Task: estimate the SCAN result for BaCaZr₂O₆ [Fm-3m, No. 225].
Answer: unit-cell volume 571.2 Å³ and number of atoms in the cell 40

Task: estimate the DFT-PBEsol result for TiSnO₄ [I-4m2, No. 119].
Answer: unit-cell volume 151.8 Å³ and number of atoms in the cell 12

Task: estimate the SevenNet-l3i5 (machine-learned potential) result for zirconium silicate [F-43m, No. 216].
Answer: unit-cell volume 577.7 Å³, number of formula units Z 4 and volume per atom 24.07 Å³

Q: What does DFT-HSE06 give for CuMgN [P6₃/mmc, No. 194]?
A: The unit-cell volume is 83.76 Å³, the number of formula units Z is 2 and the volume per atom is 13.96 Å³.

Q: What does DFT-PBEsol give for TiCoAl [P3m1]?
A: The unit-cell volume is 41.65 Å³ and the number of atoms in the cell is 3.

Task: estimate the MACE-MPA-0 (machine-learned potential) result for NiV2 [Fm-3m].
Answer: unit-cell volume 175.2 Å³ and number of atoms in the cell 12

Q: What does MACE-MPA-0 (machine-learned potential) give for KBiHf₂O₆ [I-42m, No. 121]?
A: The unit-cell volume (20 atoms) is 275.6 Å³ and the volume per atom is 13.78 Å³.

Task: estimate the PBE+D3(BJ) result for InSbTe3 [Cm].
Answer: unit-cell volume 308.5 Å³ and number of formula units Z 2

Q: What does PET-OMat-S+D3(BJ) (machine-learned potential) give for Be₂HgZnTe₄ [P3m1, No. 156]?
A: The unit-cell volume is 211.0 Å³ and the number of formula units Z is 1.

Task: estimate the optB88-vdW result for 1T-SnSe2 [P-3m1].
Answer: unit-cell volume (Z = 1) 80.38 Å³

Q: What does DFT-PBE give for Cs₂HgTe₂ [I4/mmm, No. 139]?
A: The unit-cell volume is 591.2 Å³ and the number of formula units Z is 2.

Task: estimate the DFT-HSE06 result for Sr2Ac2O5 [Cmce].
Answer: unit-cell volume 613.1 Å³ and number of atoms in the cell 36